DFT (r2SCAN) predicts that Au2TaSe (space group R-3m) has an E_form of 0.23 eV atom⁻¹. DFT (r2SCAN) gives tetragonal SrMg4Au2 (space group P42/mnm) (remark: metallic, and in good metals electrons carry most of the heat) a Pugh ratio (K/G) of 2.23, a speed of longitudinal sound waves of 3.78 km s⁻¹, a shear sound velocity of 2.00 km s⁻¹, an average elastic wave velocity vm of 2.24 km s⁻¹, a Debye temperature θD of 235 K and a minimum lattice thermal conductivity κ_min of 0.54 W m⁻¹ K⁻¹. DFT (r2SCAN) predicts that Ba2SrPt2 (space group C2/m) has an average Ba Bader charge of 1.04 e, an average Sr Bader charge of 1.19 e and an average Pt Bader charge of -1.64 e. DFT (r2SCAN) predicts that tetragonal Sr2Ag3Zn4Ga (space group P-4m2) has a Vzz at the Sr nucleus of 1.57 ×10²¹ V/m², a Sr-site field-gradient asymmetry parameter of 0.21, an absolute value of eQV_zz/h at the strontium nucleus of 11.6 MHz, a Sr NQR frequency ν_NQR (highest line) of 1.92 MHz, a Vzz at the Ga nucleus of -2.91 ×10²¹ V/m² and a Ga-site field-gradient asymmetry parameter of 0.00. r²SCAN+rVV10 predicts that monoclinic HgNpO2(TeO3)2 (space group C2/m) has a volume of 15.5 Å^3/atom. DFT-PBEsol predicts that monoclinic Mg2CoZnCu2 (space group C2/m) has a volume of 13.9 Å^3/atom. hybrid DFT (HSE06) gives V on Li's site in Li4SrP2 (space group R-3m) (site 6c at 0 0 0.14) a trap level Et − Ev (+2/+1) of 0.43 eV, a trap depth Ec − Et (+2/+1) of 1.22 eV, a trap level Et − Ev (+1/0) of 1.28 eV, a trap depth Ec − Et (+1/0) of 0.37 eV, a trap level Et − Ev (0/-1) of 1.62 eV and a trap depth Ec − Et (0/-1) of 0.03 eV. r²SCAN+rVV10 and r²SCAN predicts that monoclinic Ca2Sb2S5 (space group P21/c) has an αe of 1.51, an electron-polaron binding energy Eb of 47 meV and an e⁻ polaron eff. mass of 0.58 mₑ. DFT (r2SCAN) predicts that the (10-12) surface of LaAlSi2 (space group P-3m1) has a surface formation energy of 0.78 J m-2. r²SCAN+rVV10 predicts that trigonal TeSe2 (space group P-3m1) has a bulk modulus B of 31 GPa. DFT (r2SCAN) predicts that tetragonal Ba2PdAu4Ga3 (space group P-4m2) has a D(EF) with spin-orbit interaction of 0.44 per eV per atom. DFT (r2SCAN) gives monoclinic Cu3O2F2 (space group P21/c) a volume of 11.4 Å^3/atom. hybrid DFT (HSE06) gives chalcopyrite AgGaS2 (space group I-42d) (remark: doubtful: two programs disagree under PBEsol) a lattice constant c of 10.46 Å. In experiments on it, a = 5.75, c = 10.29 Å (chalcopyrite, 298 K). DFT (r2SCAN) gives rock-salt CdO a net spin moment of 0.00 μB/atom. r²SCAN+rVV10 predicts that the (010) face of orthorhombic C3H6MnN4O4 (space group Pca21) (N termination above N and N) has an outward relaxation of surface N atoms relative to the slab center of -0.95 Å. DFT (r2SCAN) gives tetragonal La2Cu3GaSn4 (space group P-4m2) a L* of 80, an a* value of 1, a b* coordinate in CIELAB colour space of 0.00 and a chroma (C*ab) of 1. r²SCAN+U gives tetragonal CuCrSbO6 (space group P42nm) an energy above the hull (EAH) of 55 meV per atom, a ρ_calc of 6.01 g/cm³ and a ΔEf with SOC of -1.475 eV atom⁻¹. r²SCAN+rVV10 gives monoclinic Na3Tb2YTe6 (space group C2/m) (remark: 4f levels left out) an energy above the hull (EAH) of 0.0 meV per atom, a ρ_calc of 5.51 g/cm³ and a ΔEf with SOC of -1.562 eV atom⁻¹. hybrid DFT (HSE06) predicts that B substituting for C in Ti4AuZnC2 (space group P-6m2) (1 in 8) has a D(E) averaged from about 0.4 eV below to about 0.4 eV above EF of 0.484 states/eV per atom. DFT (r2SCAN) gives Ba2GaHP4O14 (space group P-1) a modulus of rigidity of 32.8 GPa, a Young's modulus of 84.5 GPa, a ν of 0.29, a ρ_calc of 4.14 g/cm³, a B of 62.3 GPa and an AU of 1.7. TASK predicts that tetragonal Rb3AlF6 (space group I4/mmm) has a calculated direct band gap of 9.362 eV. r²SCAN+rVV10 gives monoclinic Ba6RhAs2I3 (space group C2/m) an average Ba Bader charge of 1.29 e, an average Rh Bader charge of -1.61 e, an average As Bader charge of -1.83 e and an average I Bader charge of -0.82 e. DFT (r2SCAN) predicts that cubic HfTaNb2 (space group Fm-3m) has an imaginary dielectric function ε2 (interband only) at 3 eV of 15 and an imaginary dielectric function ε2 (interband only) at 5 eV of 18. hybrid DFT (HSE06) predicts that orthorhombic Sc2(TeO3)3 (space group Pnma) has a calculated Eg of 4.57 eV. DFT (r2SCAN) gives MgAs2O6 (space group P63/mcm) (at 600 K) a lattice thermal conductivity of 7.4 W m⁻¹ K⁻¹, a kL (no isotope scattering) of 7.4 W m⁻¹ K⁻¹, a phonon thermal conductivity κph in grains of size 100 nm of 6.1 W m⁻¹ K⁻¹, a thermal diffusivity α (lattice only) of 2.1 mm²/s, a volumetric heat capacity at constant volume of 3.60 MJ/(m³ K) and a specific-heat-weighted anharmonic phonon linewidth in percent of frequency of 3.9. DFT (r2SCAN) gives monoclinic C7H7N5S (space group C2/c) a r2SCAN band gap without spin-orbit coupling of 2.44 eV. hybrid DFT (HSE06) predicts that rhombohedral La11Mn3C18 (space group R-3) has a calculated Eg of 0.77 eV. DFT (r2SCAN) gives rhombohedral SrMgNiGa (space group R3m) a σ_abs/V for a small spherical nanoparticle in water at λ = 400–700 nm of 35 μm²/μm³ and a σ_abs/V for a small spherical nanoparticle in water at λ = 700–1350 nm of 6.2 μm²/μm³. DFT (r2SCAN) predicts that orthorhombic RhPt3 (space group Cmmm) has an unscreened plasma energy of the conduction electrons of 7.68 eV, a quasi-static Q_LSPR (−ε1/ε2) at 633 nm of 1.0, a solar absorptance of an opaque sample of 19 %, a T_lum (film thickness 10 nm) of 15 %, a spectral width of the hyperbolic regime of 0.00 eV and an absorptive part ε2 of the interband dielectric function averaged from 800 to 2500 nm of 62. DFT (r2SCAN) predicts that BaTiGeO5 (space group C2/c) has a calculated lowest direct bandgap of 3.21 eV. DFT (r2SCAN) predicts that orthorhombic K2Pd3S4 (space group Fddd) (evaluated at temperature T = 300 K) has a median speed of heat-carrying phonons along the highest-κ direction of 1.4 km s⁻¹ and a median lifetime of heat-carrying phonons along the direction of highest thermal conductivity of 3.5 ps. DFT (r2SCAN) gives tetragonal ScAu4 (space group I4/m) (remark: without LO-TO splitting) a maximum zone-center phonon frequency (no LO-TO splitting) of 213 cm^-1.